DFT results

Sc<sub>4</sub>GeSiC<sub>2</sub> [#187] | r2SCAN meta-GGA | average Bader charge of Sc 1.67 e | average Bader charge of Ge -1.14 e | average Bader charge of Si -1.18 e | average Bader charge of C -2.19 e
Ga<sub>2</sub>V<sub>2</sub>Nb [#127] | r2SCAN meta-GGA | Nb 4d PDOS at E<sub>F</sub> (states/eV/Nb atom) 0.51 | V 3d PDOS at E<sub>F</sub> (states/eV/V atom) 0.71 | Ga 4s PDOS at E<sub>F</sub> (states/eV/Ga atom) 0.006 | Ga 4p PDOS at E<sub>F</sub> (states/eV/Ga atom) 0.070
UCuTlTe<sub>3</sub> [#63] | r2SCAN+rVV10 | magnetic moment at the Cu site -0.06 μ_B | magnetic moment at the U site 2.15 μ_B
BaZnOS [P63mc] | DFT (PBEsol) | formation energy per atom -1.82 eV/atom
ordered In<sub>0.5</sub>Al<sub>0.5</sub>Se [#12], in the unit cell of InAlS<sub>2</sub> | DFT (PBEsol) | lowest q = 0 optical phonon frequency ν<sub>opt</sub> (minus sign if imaginary) 32.99 cm^-1
Al<sub>2</sub>Fe<sub>3</sub>Ti [#123] | DFT (PBEsol) | net spin moment 0.22 μB/atom
SnRh<sub>2</sub>Te [#31] | r2SCAN+rVV10 | modulus of rigidity (G) 57 GPa | tensile modulus 151 GPa
Sc8SiSe4S3 [R-3m] | r2SCAN meta-GGA | shortest Sc–S distance 2.59 Å | shortest Sc–Si distance 2.59 Å | shortest Sc–Se distance 2.77 Å
In<sub>5</sub>PtCa<sub>3</sub> [#189] | r2SCAN meta-GGA | average Bader charge of Ca 1.35 e | average Bader charge of Pt -1.57 e | average Bader charge of In -0.50 e
Rh2Si [Pnma] | r2SCAN+rVV10 | bandwidth of hyperbolic dispersion 0.00 eV | CIELAB chroma 5 | CIE L* 80 | a* (redness/greenness) 0.00 | CIE 1976 colour parameter b* 5 | smallest principal value of ħω_p 2.95 eV
AgSr<sub>2</sub>SbO<sub>6</sub> [#14], mobile holes (h⁺) | r2SCAN with spin–orbit coupling (remark: The undoped crystal's own electrons and holes change the coefficient by 10 μV/K or more up to 10¹⁸ per cm³ at 900 K, and the second set's often at heavier doping and lower temperature too. Those values hang on the gap, and on giving electrons and holes the same relaxation time. r2SCAN usually makes a gap too narrow) | thermopower S with 1e+18 carriers/cm³ at room temperature 670 μV K⁻¹ | thermopower S with 1e+19 carriers/cm³ at room temperature 473 μV K⁻¹ | thermopower S with 1e+20 carriers/cm³ at room temperature 288 μV K⁻¹ | thermopower S with 1e+21 carriers/cm³ at room temperature 148 μV K⁻¹
YMnSi [Pnma] | r2SCAN meta-GGA | mass per unit volume 4.95 g cm⁻³ | energy above the convex hull of competing phases 16 meV atom⁻¹ | crystal binding energy relative to isolated atoms 4.67 eV/atom | DOS at E<sub>F</sub> 0.80 per eV per atom
Mn<sub>3</sub>Tl<sub>4</sub>Cl<sub>10</sub> [#139] | r2SCAN+U+rVV10 | energy above hull (E<sub>hull</sub>) 16 meV atom⁻¹ | mass per unit volume 5.03 g cm⁻³ | DFT+SOC formation energy -1.381 eV/atom
boron oxide-I | GLLB-SC (remark: doubtful) | directional harmonic mean hole mass ⟨1/m<sub>h</sub>*⟩⁻¹ 4.440 m_e
amorphous indium tin zinc gallium oxide (Sn/(In+Sn+Zn+Ga) = 0.25, Zn/(In+Sn+Zn+Ga) = 0.14, Ga/(In+Sn+Zn+Ga) = 0.05) | r2SCAN+rVV10 (remark: a learned potential made the glass) | mass density ρ<sub>m</sub> 6.596 g cm⁻³ | tensile modulus 108.474 GPa | mean cation coordination number 5.517 | average nearest-neighbor bond length 2.108 Å | E<sub>form</sub> -1.767 eV/atom
CuAg<sub>2</sub>Pt<sub>3</sub> [#164] | PET-MAD-S 1.6 (machine-learned potential) | formation energy per atom -0.09 eV/atom
C4H4I2ZnN2 [C2/c] | r2SCAN+D3(BJ) | average volume per atom 14.8 Å3/atom
Cu2NiPbO4 [P2/m], on the lattice of Cu2NiSnO4 | r2SCAN meta-GGA | lowest q = 0 optical phonon frequency ν<sub>opt</sub> (minus sign if imaginary) 48.94 cm^-1
a-As-Te-Se (32 at.% Te and 23 at.% Se, balance As) | r2SCAN with HSE06's shift (remark: a learned potential made the glass; this method failed a lab check: Tauc gap, between like materials) | theoretical Tauc gap 0.945 eV
Al<sub>3</sub>AuSr<sub>3</sub>Ge<sub>2</sub> [#189] | r2SCAN meta-GGA | Drude plasma energy ħΩ_p 2.34 eV | root mean square (RMS) electron velocity on the Fermi surface 5.35 ×10⁵ m/s | resistivity–mean free path product (ρλ) 49.3 ×10⁻¹⁶ Ω m² | ω<sub>p</sub>,min 2.26 eV | ω<sub>p</sub>,max 2.50 eV | ρλ along the most favorable axis 41.5 ×10⁻¹⁶ Ω m²
Ba4Sn3O10 [I4/mmm], K on Ba's site, site 4e at 0 0 0.3 | r2SCAN with HSE06 band edges | number of unpaired electrons in the 0 charge state 1 | number of unpaired electrons in the -1 charge state 0.00
Al10Ge2O19 [Cmc21] | r2SCAN meta-GGA | max. longitudinal piezo coefficient e 0.19 C/m² | highest longitudinal piezoelectric charge constant d 1.2 pC/N | maximum shear piezoelectric response d<sub>shear</sub> 2.2 pC/N | absolute value of the hydrostatic piezoelectric modulus d<sub>h</sub> 1.0 pC/N | maximum longitudinal piezoelectric voltage coefficient 18.3 mV m/N | largest electromechanical coupling k_t² 0.2 %
CdBeSe<sub>2</sub> [#115] | r2SCAN meta-GGA (remark: without LO-TO splitting) | ω<sub>max</sub>(Γ) 488 cm^-1
Hg<sub>2</sub>CdMgSe<sub>4</sub> [#42] | r2SCAN meta-GGA | average volume per atom 28.6 Å3/atom